Simulation summary

Compound	Symmetry	Method	Remark	Result
CaRhO6Br	P312	GGA-PBEsol	-	cell volume (9 atoms) 110.8 Å³
Ag2HgSiSeTe3	Cm, No. 8	LDA	-	unit cell volume (16 atoms) 457.5 Å³; volume per atom 28.59 Å³
Ga2AlB2P5	Cm, No. 8	r²SCAN	-	unit cell volume (20 atoms) 331.2 Å³
NbSi	Cmmm, No. 65	GGA-PBE	-	conventional cell volume 63.58 Å³; number of formula units Z 2
HfZrMoIr	F-43m	MACE-MPA-0 (machine-learned potential)	-	cell volume 284.3 Å³; number of atoms in the cell 16
face-centered cubic Ti	-	rMS-RPBEl	-	volume of the unit cell 70.39 Å³; number of atoms in the cell 4; volume per atom 17.60 Å³
RbCuSe	P63/mmc	r2SCAN+rVV10	-	unit cell volume 153.1 Å³; number of atoms in the cell 6; volume per atom 25.51 Å³
In4AlSb2As3	R3m	MACE-MPA-0 (machine-learned potential)	-	cell volume V (hexagonal axes, 30 atoms) 930.6 Å³
BaAgP	P2_13, No. 198	r2SCAN+rVV10	-	unit-cell volume 318.0 Å³; number of atoms in the cell 12
InAl3N2As2	Cm, No. 8	r²SCAN	-	unit cell volume (16 atoms) 269.0 Å³
H2O	Cmc2_1, No. 36	r2SCAN+D3(BJ)	-	unit cell volume (Z = 8) 227.2 Å³
ZrSe2Cl2	P-1, No. 2	HSE06+D3	-	cell volume 260.9 Å³; number of atoms in the cell 10
SnSrTi2O6	P4mm, No. 99	GGA-PBEsol	-	unit cell volume 121.0 Å³; number of atoms in the cell 10
LuCrF6	Fm-3m, No. 225	r2SCAN+U	-	cell volume (Z = 4) 524.8 Å³
kesterite-type Cu2ZnSnS4	-	HISS	-	conventional cell volume (16 atoms) 319.2 Å³
CdHg2In3Sb3S3	Cm, No. 8	HSE	doubtful: this method may have relaxed the cell to another structure than the given one	cell volume (24 atoms) 754.3 Å³
YPdHg	P-62m	PET-MAD-S 1.6 (machine-learned potential)	-	cell volume (9 atoms) 192.8 Å³
In5PAs4	Imm2, No. 44	GGA-PBEsol	-	volume of the conventional unit cell (20 atoms) 553.0 Å³
ScVGe	I4/mmm, No. 139	GGA-PBEsol	-	cell volume (Z = 4) 198.5 Å³
Na7Li	Pm-3, No. 200	r²SCAN	-	unit-cell volume 286.7 Å³; number of formula units Z 1
RbKNaSb	F-43m, No. 216	GGA-PBEsol	-	conventional cell volume 539.1 Å³; number of formula units Z 4
LaMn2PbO6	R32, No. 155	PBE+U	-	volume of the unit cell (hexagonal axes) 365.4 Å³; number of atoms in the cell 30
PbSiC2	R3m, No. 160	GGA-PBEsol	-	unit cell volume (hexagonal axes, Z = 3) 167.5 Å³; volume per atom 13.96 Å³
In2SiSTe2	I4mm	GGA-PBEsol	-	unit cell volume 328.1 Å³; number of formula units Z 2; volume per atom 27.35 Å³